[r2SCAN+rVV10] chalcopyrite ZnGeAs2 in I-42d: A({001})/A_total from the Wulff construction = 0.4 %